DFT results

[r2SCAN shifted to the HSE06 gap] Nb12WO33 in C2: n (E ∥ b, λ = 589 nm) = 2.24, index of refraction at 589 nm along a principal axis tilted 19° from a = 2.25, refractive index n for 589 nm light polarised at 52° to the c axis = 2.30
[r2SCAN shifted to the HSE06 gap with spin–orbit coupling] PbAt2 in R-3m: index of refraction at 589 nm for light polarized perpendicular to the c-axis = 3.45, index of refraction for c-polarized light (589 nm) = 3.66
[r2SCAN+rVV10 shifted to the HSE06 gap] ordered Rb0.5K0.5FeSe2 in C2: n (E ∥ b, λ = 589 nm) = 2.63, index of refraction at 589 nm along a principal axis tilted 41° from a = 2.75, refractive index n for 589 nm light polarised at 17° to the c axis = 3.06
[r2SCAN+rVV10 shifted to the HSE06 gap] C18H11BF2N2O2 in P2_1: index of refraction at 589 nm along a principal axis tilted 24° from a = 1.62, n (E ∥ b, λ = 589 nm) = 2.78, refractive index n for 589 nm light polarised at 28° to the c axis = 2.81
[r2SCAN shifted to the HSE06 gap] NaH2PO4 in P2_1/c: refractive index n for 589 nm light polarised at 7° to the c axis = 1.51, refractive index at 589 nm nearly normal to the bc plane = 1.52, n (E ∥ b, λ = 589 nm) = 1.53; vs lab value: refractive index = 1.507 (at 589 nm, middle principal value)
[r2SCAN shifted to the HSE06 gap] TlTiVO6 in P4_2nm: index of refraction at 589 nm for light polarized perpendicular to the c-axis = 3.23, index of refraction for c-polarized light (589 nm) = 2.90
[r2SCAN shifted to the HSE06 gap] ZnScGaO4 in Imma: refractive index at 589 nm for light polarized along a = 1.96, n (E ∥ b, λ = 589 nm) = 1.99, index of refraction for c-polarized light (589 nm) = 1.96
[r2SCAN shifted to the HSE06 gap] Zn4AsNBr2 in I-4: index of refraction at 589 nm for light polarized perpendicular to the c-axis = 2.53, index of refraction for c-polarized light (589 nm) = 2.46
[r2SCAN+rVV10 shifted to the HSE06 gap] BiAsS3 in Pnma: refractive index at 589 nm for light polarized along a = 4.55, n (E ∥ b, λ = 589 nm) = 4.11, index of refraction for c-polarized light (589 nm) = 3.98
[r2SCAN+U shifted to the HSE06 gap] LiEuNiF6 in P-31c: index of refraction at 589 nm for light polarized perpendicular to the c-axis = 1.53, index of refraction for c-polarized light (589 nm) = 1.55
[r2SCAN+rVV10 shifted to the HSE06 gap] KSr2SbBr8 in P2/m: refractive index n for 589 nm light polarised at 36° to the c axis = 2.02, n (E ∥ b, λ = 589 nm) = 2.02, index of refraction at 589 nm along a principal axis tilted 36° from a = 2.03
[r2SCAN shifted to the HSE06 gap] RbAlF4 in P4/mbm: index of refraction at 589 nm for light polarized perpendicular to the c-axis = 1.42, index of refraction for c-polarized light (589 nm) = 1.41
[r2SCAN+U shifted to the HSE06 gap] double perovskite La2CoIrO6: n (E ∥ b, λ = 589 nm) = 1.32, refractive index at 589 nm nearly normal to the bc plane = 1.80, refractive index n for 589 nm light polarised at 6° to the c axis = 2.16
[r2SCAN+rVV10 shifted to the HSE06 gap] C2H10N2O8P2Zn2 in C2/c: n (E ∥ b, λ = 589 nm) = 1.61, refractive index at 589 nm nearly normal to the bc plane = 1.61, refractive index n for 589 nm light polarised at 3° to the c axis = 1.62
[r2SCAN shifted to the HSE06 gap] Ra2PuN3 in Cmcm: refractive index at 589 nm for light polarized along a = 2.97, n (E ∥ b, λ = 589 nm) = 2.59, index of refraction for c-polarized light (589 nm) = 2.32
[r2SCAN+U shifted to the HSE06 gap] KCeIn2Br6 in R3: index of refraction at 589 nm for light polarized perpendicular to the c-axis = 1.84, index of refraction for c-polarized light (589 nm) = 1.82
[r2SCAN shifted to the HSE06 gap] Na2ZrF6 in P2_1/c: refractive index n for 589 nm light polarised at 28° to the c axis = 1.45, index of refraction at 589 nm along a principal axis tilted 23° from a = 1.46, n (E ∥ b, λ = 589 nm) = 1.46
[r2SCAN shifted to the HSE06 gap] Ra3Sc2UO9 in P-3m1: index of refraction at 589 nm for light polarized perpendicular to the c-axis = 2.09, index of refraction for c-polarized light (589 nm) = 2.08
[r2SCAN+rVV10 shifted to the HSE06 gap] Cs2CdCl2F2 in I4/mmm: index of refraction at 589 nm for light polarized perpendicular to the c-axis = 1.66, index of refraction for c-polarized light (589 nm) = 1.71
[r2SCAN shifted to the HSE06 gap] CuAsS2 in R-3: index of refraction at 589 nm for light polarized perpendicular to the c-axis = 3.33, index of refraction for c-polarized light (589 nm) = 2.71
[r2SCAN shifted to the HSE06 gap] NaSc3(H2PO3)6(HPO3)2 in P-1: index of refraction at 589 nm along a principal axis tilted 7° from a = 1.57, refractive index at 589 nm nearly normal to the ab plane = 1.60, RI at 589 nm (vibration direction 9° from b) = 1.62
[r2SCAN+rVV10 shifted to the HSE06 gap] K2Ti(OH)6 in R-3: index of refraction at 589 nm for light polarized perpendicular to the c-axis = 1.65, index of refraction for c-polarized light (589 nm) = 1.69
[r2SCAN shifted to the HSE06 gap with spin–orbit coupling] rhombohedral Pb3(PO4)2: index of refraction at 589 nm for light polarized perpendicular to the c-axis = 2.16, index of refraction for c-polarized light (589 nm) = 2.13; vs lab value: Pb3(PO4)2 (hexagonal): refractive index = 1.97 (at 589 nm, in the basal plane), refractive index = 1.932 (at 589 nm, along c)
[r2SCAN+rVV10 shifted to the HSE06 gap] InICl2 in P-1: refractive index n for 589 nm light polarised at 35° to the c axis = 1.95, RI at 589 nm (vibration direction 21° from b) = 2.09, refractive index n for 589 nm light polarised at 56° to the c axis = 2.15
[r2SCAN shifted to the HSE06 gap] CdBeO2 in Pna21: refractive index at 589 nm for light polarized along a = 1.99, n (E ∥ b, λ = 589 nm) = 2.05, index of refraction for c-polarized light (589 nm) = 2.04
[r2SCAN+rVV10 shifted to the HSE06 gap] C5H7N11O6 in P-1: RI at 589 nm (vibration direction 43° from b) = 1.67, index of refraction at 589 nm along a principal axis tilted 20° from a = 1.84, refractive index n for 589 nm light polarised at 34° to the c axis = 2.00
[r2SCAN shifted to the HSE06 gap] BaCu2SnS4 in C2: refractive index n for 589 nm light polarised at 55° to the c axis = 2.40, index of refraction at 589 nm along a principal axis tilted 14° from a = 2.85, n (E ∥ b, λ = 589 nm) = 3.01
[r2SCAN+rVV10 shifted to the HSE06 gap] C8HF7N2 in P3_2: index of refraction at 589 nm for light polarized perpendicular to the c-axis = 1.79, index of refraction for c-polarized light (589 nm) = 1.60
[r2SCAN shifted to the HSE06 gap] ScOF in Pbca: refractive index at 589 nm for light polarized along a = 1.85, n (E ∥ b, λ = 589 nm) = 1.83, index of refraction for c-polarized light (589 nm) = 1.88
[r2SCAN+rVV10 shifted to the HSE06 gap] C13H8O3S in C2/c: refractive index n for 589 nm light polarised at 33° to the c axis = 1.61, n (E ∥ b, λ = 589 nm) = 2.12, index of refraction at 589 nm along a principal axis tilted 17° from a = 2.17
[r2SCAN+rVV10 shifted to the HSE06 gap] C7H6K3N3O4PbS3 in P2_1/m: refractive index n for 589 nm light polarised at 23° to the c axis = 1.68, n (E ∥ b, λ = 589 nm) = 1.77, index of refraction at 589 nm along a principal axis tilted 40° from a = 1.96
[r2SCAN shifted to the HSE06 gap] Li4TiTcO6 in C2: refractive index at 589 nm normal to the ab plane = 2.07, n (E ∥ b, λ = 589 nm) = 2.23, refractive index at 589 nm for light polarized along a = 2.24